Computed values

Compound, Symmetry, Method, Direct absorption onset at α = 1 μm⁻¹ [eV], Calculated offset of the absorption onset above the band gap [eV], Direct absorption onset at α = 10 μm⁻¹ [eV], Direct absorption coefficient at 589 nm [per μm], Ideal solar conversion efficiency of a 0.5 micron thick PV cell without phonon-assisted absorption [%]
YTiNbO6, P21/c, r2SCAN shifted to the HSE06 gap, 5.16, 0.21, 5.35, 0.00, 0.0